Simulation summary

β′-TaRu by WC → cell volume V (Z = 1) 31.18 Å³
La2Sc4In3Ga3 (I4/mmm) by HSE06 hybrid DFT → cell volume V (24 atoms) 558.3 Å³, volume per atom 23.26 Å³
LaSc2Pd4Zn (R-3m) by r2SCAN meta-GGA → cell volume V (hexagonal axes, Z = 3) 468.2 Å³, volume per atom 19.51 Å³
CaTl2MoWO8 (R3m) by r2SCAN meta-GGA → cell volume V (hexagonal axes) 667.2 Å³, number of atoms in the cell 39